DFT results

majindeite (Mg2Mo3O8) by HISS (remark: doubtful: the cells may differ in a second way, such as a distortion that only some of them made, so their differences needn't come from the stated change) => calculated minimum vertical band gap 2.510 eV
CsRb2InI6 (R3, No. 146) by GW (G0W0@HSE06) => calculated minimum vertical band gap 4.257 eV
C13H10N4O5 (C2, No. 5) by TASK => calculated minimum vertical band gap 2.415 eV
InGa3Se4 (Cm, No. 8) by HISS => calculated minimum vertical band gap 2.014 eV, direction-averaged hole mass mh (harmonic mean) 0.357 m0
BaSi6N8O (Imm2), at 3 GPa by DFT-HSE06 => calculated minimum vertical band gap 5.676 eV
Cs2NaGaBr6 (Fm-3m) by DD-RSH-CAM => calculated minimum vertical band gap 4.051 eV
RbAlSi (P63/mmc) by DFT-HSE06 => calculated minimum vertical band gap 1.068 eV
Cd2Zn2S3Te (P3m1) by DFT-HSE06 => calculated minimum vertical band gap 0.403 eV